First-principles data

When GaCoRuTi (F-43m) is calculated with GGA-PBEsol, the D(E) averaged from about 0.2 eV below to about 0.2 eV above EF is 0.139 states/eV per atom, the GH is 111.6 GPa, the E_Hill is 286.9 GPa, the single-crystal elastic constant C11 is 361.3 GPa, the single-crystal elastic constant C12 is 153.7 GPa and the single-crystal elastic constant C44 is 117.1 GPa.
We ran LDA (VWN) on HfAl2Mn3 (P4/mmm) and found that its D(E) averaged from about 0.2 eV below to about 0.2 eV above EF is 1.314 states/eV per atom and its spin polarization near the Fermi level is -37.16 %.
When ZrNbMo (Imma) is calculated with r²SCAN+SOC, the D(E) averaged from about 0.2 eV below to about 0.2 eV above EF is 1.014 states/eV per atom.
When W3VZr2 (P4/mmm) is calculated with r²SCAN+SOC, the D(E) averaged from about 0.2 eV below to about 0.2 eV above EF is 1.298 states/eV per atom.
When Pt3Rh (Pmmm) is calculated with r²SCAN-L, the D(E) averaged from about 0.2 eV below to about 0.2 eV above EF is 1.954 states/eV per atom.
We ran DFT-LDA on Pt2VS4Te2 (C2/m) (remark: doubtful) and found that its D(E) averaged from about 0.2 eV below to about 0.2 eV above EF is 0.447 states/eV per atom and its spin polarization near the Fermi level is 74.97 %.
When Al2Cu3AgIr2 (R3m) ((0001)-plane biaxial strain: +2%) is calculated with mBEEF, the D(E) averaged from about 0.2 eV below to about 0.2 eV above EF is 0.414 states/eV per atom.
When Zr2Hf2C (P4/mmm) is calculated with SCAN (remark: doubtful), the D(E) averaged from about 0.2 eV below to about 0.2 eV above EF is 1.106 states/eV per atom.
We ran HISS on Al2CuPd (Fm-3m) and found that its D(E) averaged from about 0.2 eV below to about 0.2 eV above EF is 0.160 states/eV per atom and its Fermi-surface average of vF is 15.30 10⁵ m/s.
When BaMnSnSb (Cmcm) is calculated with GGA-PBEsol, the D(E) averaged from about 0.2 eV below to about 0.2 eV above EF is 0.539 states/eV per atom, the spin polarization near the Fermi level is -6.61 %, the GH is 22.81 GPa, the E_Hill is 59.37 GPa, the max. atomic spin moment ms is 3.005 μ_B and the Poisson's ratio (Hill) is 0.301.
When Ga6AuLa (P4/mmm) is calculated with r²SCAN+SOC, the D(E) averaged from about 0.2 eV below to about 0.2 eV above EF is 0.259 states/eV per atom.
When ordered HfIn0.5Ga0.5 (Amm2) is calculated with HSE, the D(E) averaged from about 0.2 eV below to about 0.2 eV above EF is 0.450 states/eV per atom and the Fermi-surface average of vF is 6.843 10⁵ m/s.
We ran HSE on BiInY6O2 (Fm-3m) (uniaxially strained by +1% along [110], zero transverse strain) and found that its D(E) averaged from about 0.2 eV below to about 0.2 eV above EF is 0.811 states/eV per atom, its energy relative to the unstrained structure is 0.883 meV/atom and its stress along the uniaxial loading direction (positive for tension) is 1.110 GPa.
We ran GGA-PBEsol on Mn2Ga2Si (P-3m1) (-3% biaxial strain in the (0001) plane, other dimensions held) and found that its D(E) averaged from about 0.2 eV below to about 0.2 eV above EF is 0.660 states/eV per atom, its spin polarization near the Fermi level is 14.00 %, its max. atomic spin moment ms is 1.599 μ_B, its magnetocrystalline anisotropy K per atom (K > 0 for an easy axis) is 0.125 meV/atom, its magnetocrystalline anisotropy constant K (K > 0 for an easy axis) is 1.540 MJ/m³ and its local orbital moment on the most magnetic species is 0.023 μ_B.
When Nb2PtAu (P4/mmm) (on the lattice of Nb2PtNi) is calculated with r²SCAN (remark: doubtful), the D(E) averaged from about 0.2 eV below to about 0.2 eV above EF is 0.541 states/eV per atom and the Fermi-surface average of vF is 5.325 10⁵ m/s.
We ran r²SCAN on Nb2AlC (R3m) and found that its D(E) averaged from about 0.2 eV below to about 0.2 eV above EF is 0.365 states/eV per atom, its Fermi-surface average of vF is 5.225 10⁵ m/s, its Drude plasma energy ħω_p averaged over directions is 4.849 eV, its unscreened plasma energy in the basal plane is 5.700 eV, its c-axis unscreened plasma energy is 2.357 eV and its direction-averaged resistivity scaling figure of merit (ρ0λ) is 13.23 10⁻¹⁶ Ω m².